r2SCAN with spin–orbit coupling gives PtTe2F (C2/m) a r2SCAN band gap with spin-orbit coupling of 0.17 eV.
DFT-r2SCAN predicts that BaLi2S2 (I4/mmm) has an E_hull of 26 meV atom⁻¹, a cohesive energy per atom of 4.07 eV/atom and a mass density of 3.52 g/cm^3.
DFT (LDA) predicts that CsPbBiBr6 (P312) (remark: doubtful: it relaxed to a cell whose proportions differ from the given one's by over 8%) has an isotropic shear modulus μ (Hill approximation) of 2.91 GPa, a VRH-averaged elastic modulus E of 8.18 GPa, an elastic stiffness coefficient c11 of 24.24 GPa, an elastic stiffness coefficient c12 of 19.01 GPa and an elastic stiffness coefficient c13 of 10.37 GPa.
r2SCAN+rVV10 with HSE06 band edges gives Fm-3m SrS(100) contacted by Fm-3m YSb(100) (remark: this method failed a lab check: a barrier's change between two metals on one substrate) a Schottky barrier to the conduction band of 0.601 eV and a Schottky barrier to the valence band of 2.82 eV.
DFT-PBEsol gives Cs2CuMnI3Cl3 (Fmm2) a formation energy per atom of -1.2 eV/atom.
r2SCAN+rVV10 predicts that La6BiSb3Te2 (C2/m) has a barycentre of the filled part of the Te 5s band referenced to the Fermi energy of -12.00 eV, a Te 5p PDOS per atom integrated over occupied states of 4.5 and a barycentre of the filled part of the Te 5p band referenced to the Fermi energy of -3.76 eV.
r2SCAN shifted to the HSE06 gap gives CdTeF6 (R-3) a long-wavelength refractive index of 1.67, an ε∞ of 2.79, a 589 nm refractive index of 1.71, a birefringence Δn at long wavelengths of 0.018, a birefringence at a wavelength of 589 nm of 0.019 and an Abbe number of 25.
r2SCAN+rVV10 gives MgRb2Br4 (I4/mmm) a Rb 4p PDOS per atom integrated over occupied states of 6.0, an occupied Rb 4p band center relative to the valence band maximum of -9.15 eV, a Br 4p PDOS per atom integrated over occupied states of 5.8 and an occupied Br 4p band center relative to the valence band maximum of -1.13 eV.
r2SCAN with HSE06 band edges predicts that Si on Al's site in chalcopyrite CuAlS2 (I-42d) has an unpaired electron number in the q = +1 state of 0.00, an unpaired electron number in the q = 0 state of 1 and an unpaired electron number in the q = -1 state of 0.00.
r2SCAN+U gives CsVO(PO4) (P212121) a Weiss temperature θW of 1.7 K.
r2SCAN with spin–orbit coupling gives MoCr2Si6 (C222) (remark: The undoped crystal's own electrons and holes change the coefficient by 10 μV/K or more up to 10¹⁹ per cm³ at 600 K and up to 10²⁰ at 900 K, and the second set's often at heavier doping and lower temperature too. Those values hang on the gap, and on giving electrons and holes the same relaxation time. HSE06 gives these bands a gap of 1.10 eV) a Seebeck coefficient S of the undoped material at room temperature of -27 uV/K, a Seebeck coefficient S of the undoped material at 600 K of 36 uV/K and a Seebeck coefficient S of the undoped material at 900 K of 82 uV/K.
r2SCAN+rVV10 shifted to the HSE06 gap predicts that RbCaBr2F (P4/mmm) has a long-wavelength refractive index of 1.65, an ε∞ of 2.74, a 589 nm refractive index of 1.68, a birefringence Δn at long wavelengths of 0.053, a birefringence at a wavelength of 589 nm of 0.059 and an Abbe number of 41.